{"compound": "cubic ZrO₂(110) on a NaCl-type KI(100) substrate, fit 2", "method": "r2SCAN+rVV10", "W_sep [J m-2]": 0.363, "shortest nearest-neighbour distance across the interface [Å]": 3.13, "interfacial dipole [eV]": 0.148}
{"compound": "face-centered cubic Al(111) on a L12 ScRh₃(111) substrate", "method": "r2SCAN+rVV10", "W_sep [J m-2]": 4.61, "shortest nearest-neighbour distance across the interface [Å]": 2.48, "Φ(Al) − Φ(ScRh₃) [eV]": -0.286}
{"compound": "cubic BaTe(100) on a hexagonal ZnO(10-10) substrate", "method": "r2SCAN+rVV10", "W_sep [J m-2]": 1.39, "shortest nearest-neighbour distance across the interface [Å]": 2.54, "interfacial dipole [eV]": -0.884}
{"compound": "cubic TbHg(110) on a trigonal Mg₃Nb₆O₁₁(11-20) substrate", "method": "r2SCAN+rVV10", "remark": "this method failed a lab check: work of separation", "W_sep [J m-2]": 2.48}
{"compound": "CrSi2-type TaGe₂(0001) on a hexagonal BaAgSb(0001) substrate", "method": "r2SCAN+rVV10", "remark": "this method failed a lab check: work of separation", "W_sep [J m-2]": 0.78}
{"compound": "P63/mmc Co(10-11) on P31c Si3N4(10-10)", "method": "r2SCAN+rVV10", "remark": "this method failed a lab check: work of separation", "W_sep [J m-2]": 2.53}
{"compound": "I4/mmm Bi2O2Se(103) on F-43m GaSb(110)", "method": "r2SCAN+rVV10", "W_sep [J m-2]": 0.669, "shortest nearest-neighbour distance across the interface [Å]": 1.88}
{"compound": "cubic LaPd₃(100) on a cubic TaN(100) substrate", "method": "r2SCAN+rVV10", "W_sep [J m-2]": 2.46, "shortest nearest-neighbour distance across the interface [Å]": 2.29, "Φ(LaPd₃) − Φ(TaN) [eV]": 1.67}
{"compound": "monoclinic BaBiO₃(20-1) on a trigonal HfS₂(0001) substrate", "method": "r2SCAN+rVV10", "W_sep [J m-2]": 0.326, "shortest nearest-neighbour distance across the interface [Å]": 3.20, "interfacial dipole [eV]": -1.54}
{"compound": "Pd(001) on Y2SiO5(001) (X2 oxyorthosilicate structure)", "method": "r2SCAN+rVV10", "remark": "this method failed a lab check: a work of adhesion's change between two substrates", "W_sep [J m-2]": 1.13, "work of adhesion Wad (at most 2γ_metal) [J m-2]": 1.13, "wetting angle [degrees]": 117}
{"compound": "Fddd RuAl2(111) on Ia-3 La2O3(110)", "method": "r2SCAN+rVV10", "W_sep [J m-2]": 1.85, "shortest nearest-neighbour distance across the interface [Å]": 1.78, "interfacial dipole [eV]": 3.06}
{"compound": "orthorhombic Bi₂SiO₅(100) on an orthorhombic MoO₃(100) substrate", "method": "r2SCAN+rVV10", "W_sep [J m-2]": 0.38, "shortest nearest-neighbour distance across the interface [Å]": 2.71}
{"compound": "Pnna SnWO4(010) on P63/mmc WSe2(0001)", "method": "r2SCAN+rVV10", "W_sep [J m-2]": 0.202, "shortest nearest-neighbour distance across the interface [Å]": 3.54, "interfacial dipole [eV]": 0.0826}
{"compound": "hexagonal BeO(11-20) on a cubic Mg₂Si(110) substrate, fit 2", "method": "r2SCAN+rVV10", "W_sep [J m-2]": 0.313, "shortest nearest-neighbour distance across the interface [Å]": 2.37, "interfacial dipole [eV]": -0.760}
{"compound": "hexagonal MoP(10-10) on a rutile-type CoF₂(110) substrate", "method": "r2SCAN+rVV10", "remark": "this method failed a lab check: work of separation", "W_sep [J m-2]": 0.616}
{"compound": "antifluorite Na₂O(111) on a trigonal CaMg₂N₂(10-11) substrate, fit 2", "method": "r2SCAN+rVV10", "W_sep [J m-2]": 0.945, "shortest nearest-neighbour distance across the interface [Å]": 1.99, "interfacial dipole [eV]": -1.53}